Q: What does r²SCAN+rVV10 give for cubic AcS (space group Fm3̄m)?
A: The magnetic moment is 0.00 μ_B/atom.

Task: estimate the r²SCAN+rVV10 result for SiPN3 (space group Cc).
Answer: magnetic moment 0.00 μ_B/atom